Simulation summary

## barium iron lead fluoride (Ba₂FePbF₆) (P4/mmm)
PBEsol results
density: 5.700 g/cm³
mean distance to the nearest neighbour: 2.338 Å
lattice constant a: 4.634 Å
lattice constant c: 8.840 Å
mean distance from the F site to its first shell of neighbours: 2.243 Å